triclinic GaPO3S (P1), temperature: 600 K by r²SCAN → third-order anharmonic force in classically sampled thermal configurations as a percent of the harmonic force 20
orthorhombic Ta3V2W3 (Immm) by r²SCAN → ωp 5.27 eV, rms Fermi velocity ⟨v_F²⟩^(1/2) 4.64 ×10⁵ m/s, ρλ 9.01 ×10⁻¹⁶ Ω m², plasma frequency along the direction where it is lowest 4.16 eV, largest principal value of ωp 6.22 eV, ρ0λ along the best axis 6.63 ×10⁻¹⁶ Ω m²
rhombohedral Li2PaPuO6 (R-3) by r²SCAN → convex hull distance ΔE_hull 63 meV atom⁻¹, cohesive energy 6.06 eV atom⁻¹, ρ_calc 7.57 g/cc, SOC-corrected formation energy -3.124 eV atom⁻¹
tetragonal Rh2AuIn (P4/mmm) by r²SCAN → formation energy from the elements -0.2 eV atom⁻¹
monoclinic AgAu2Sc2InO6 (C2/m) by r²SCAN → ρ_calc 7.86 g/cc, cohesive energy 5.13 eV atom⁻¹
Ge4SiS6 (Cc) by r2SCAN+rVV10 and r2SCAN → Raman shift Δν̃ of the most intense peak 222 cm-1, area percentage of the strongest Raman peak 9, Raman efficiency dS/dΩ of the most intense line 2000 ×10⁻⁹ per cm per sr, differential Raman cross section per unit volume summed over all lines 22000 ×10⁻⁹ per cm per sr, average high-frequency dielectric constant ε∞ 7.43
orthorhombic DyWB4 (Pbam), temperature: 600 K by r²SCAN → third-order anharmonic force in classically sampled thermal configurations as a percent of the harmonic force 16, percentage share of four-phonon interactions in the scattering of heat-conducting phonons 4, coherence contribution to lattice thermal conductivity in percent 3
orthorhombic K2NaGaP2 (Ibam), electrons as charge carriers by r2SCAN+SOC → largest ratio of power factor to scattering time at room temperature 22 ×10¹⁰ W/(m K² s), largest ratio of power factor to scattering time at 600 K 48 ×10¹⁰ W/(m K² s), largest ratio of power factor to scattering time at 900 K 65 ×10¹⁰ W/(m K² s)
tetragonal MgZrPt2Sb2 (I-42d) by r2SCAN shifted to the HSE06 gap+SOC → calculated absorption onset relative to the band gap 0.14 eV, optical absorption edge at 10 μm⁻¹ (direct transitions only) 1.40 eV, absorption coefficient at 589 nm from direct transitions 28 per μm, ideal PCE at 0.5 μm absorber thickness (direct transitions only) 11.3 %
orthorhombic KVO2(SO4) (P2_12_12_1) by r²SCAN → effective mass of electrons 1.80 mₑ
triclinic C14H32Gd2O28 (P-1) by r2SCAN+rVV10 → rigidity modulus 17.7 GPa, modulus of elasticity 45.3 GPa, Poisson ratio (ν) 0.28, ρ_calc 2.46 g/cc, hydrostatic bulk modulus 32.7 GPa, elastic anisotropy index Aᵁ 0.66
hexagonal La2O3, La-site Pd (PdLa), at the allowed chemical potentials that minimize its formation energy by r2SCAN with HSE06 band edges (remark: further charges may be stable) → energy of formation for net charge -3 with the electron chemical potential at the VBM 10.16 eV
monoclinic CoSF (P2/m) by r²SCAN → electron mass parallel to the b-axis 1.1 mₑ, electron effective mass me* at 20° to [10−1] 1.1 mₑ, electron effective mass me* at 6° to [101] 2.4 mₑ
rhombohedral NaLuS2 (R-3m), antisite Na on the Lu sublattice (NaLu), at the allowed chemical potentials that minimize its formation energy by r2SCAN with HSE06 band edges (remark: further charges may be stable) → energy of defect formation with the Fermi level at the gap centre -0.17 eV
orthorhombic Y3NbO7 (C222_1) by r²SCAN → highest longitudinal-optic (LO) polar mode frequency 863 cm-1
tetragonal Cu2GeSe4 (I-42m) by r²SCAN → formation energy from the elements -0.2 eV atom⁻¹
cubic BePb3S4 (P-43m) by vdW-DF2 → V/N 31 Å³/atom
rhombohedral GeSbTe3 (R-3), carriers: both by HSE06 → smallest HSE06 direct gap between the top two valence bands near the band edge 0.71 eV
tetragonal AgMg2InSe4 (I-42m), Se vacancy (VSe), at the allowed chemical potentials that minimize its formation energy by r2SCAN+rVV10 with HSE06 band edges (remark: further charges may be stable) → energy of formation for net charge +2 with the electron chemical potential at the VBM 0.82 eV, energy of formation for net charge 0 with the electron chemical potential at the VBM 2.38 eV
trigonal Cs3Tl2NpF9 (P-3m1) by r2SCAN+U → occupation n_5p per Cs atom 5.9, centroid of the occupied Cs 5p PDOS (E_VBM = 0) -7.74 eV, occupation n_6s per Tl atom 1.8, centroid of the occupied Tl 6s PDOS (E_VBM = 0) -2.69 eV, occupation n_6p per Tl atom 0.5, centroid of the occupied Tl 6p PDOS (E_VBM = 0) -3.70 eV
hexagonal Si3N4(10-10) with a hexagonal BN(0001) overlayer by r2SCAN+rVV10 with HSE06 band edges → valence band offset (BN relative to Si3N4) -0.604 eV, conduction band offset (BN relative to Si3N4) -0.877 eV
tetragonal GaNbO4 (I-4) by PET-MAD-S 1.6 (machine-learned potential) → bulk modulus B 10 GPa
tetragonal Ti2Au (I4/mmm) by rVV10 → D(E) averaged from about 0.2 eV below to about 0.2 eV above EF 0.564 states/eV per atom, mean magnitude of the group velocity on the Fermi surface 3.460 10⁵ m/s
monoclinic Ag2ZnIn2S5 (Cm), S-site F (FS), 2a site (0.71, 0, 0.47), most favorable growth conditions for the defect by r2SCAN with HSE06 band edges → energy of defect formation with the Fermi level at the gap centre 0.96 eV